First-principles data

Calculations on Cu8Ge (I4/mmm) with GGA-PBEsol yield a near-Fermi-level density of states (DOS, window half-width ≈ 0.4 eV) of 0.321 states/eV per atom.
With HISS, we obtain for LiGaSe2 (P-4m2) (remark: doubtful) a direction-averaged hole mass mh (harmonic mean) of 0.513 m0.
With r²SCAN, we obtain for Ti₂CSb (R3̄m, rhombohedral) a ρλ product along the least favorable axis of 18.5 ×10⁻¹⁶ Ω m².
Calculations on Pnma MoGe2(001) on P21/c ZrO2(11-1) with r2SCAN+rVV10 yield a shortest interatomic distance across the interface of 2.02 Å and an interface dipole of 0.38 eV.
Calculations on Cs₄Ge(P₂S₆)₂ (C2/c, monoclinic) with r2SCAN+rVV10 yield a band gap pressure coefficient of -132 meV/GPa, a calculated hydrostatic deformation potential of the gap (dE_g/dlnV) of 1.66 eV, a calculated volume deformation potential of the minimum direct band gap of 1.83 eV and a bulk modulus B of 12.6 GPa.
Calculations on Ca₄(O₂)F₆ (Cmmm, orthorhombic) with r2SCAN+rVV10 yield a formation enthalpy of -3.68 eV atom⁻¹.
Calculations on Ca on Ge's site in CaGe2O5 (Pbam) (site 4h at 0.11 0.65 0.5, in the growth that favours it most) with r2SCAN with HSE06 band edges (remark: further charges may be stable) yield a formation energy at the VBM for charge state 0 of 5.85 eV, a formation energy at the VBM for charge state -1 of 6.83 eV and a formation energy at the VBM for charge state -2 of 9.34 eV.
Calculations on In vacancy (V_In) diffusion in bixbyite In₂O₃ (q = -3) with CCSD(T) embedded in RPA+ (remark: not checked against measurements) yield a migration barrier for a nearest-neighbor hop of 3.36 Å of 2.34 eV.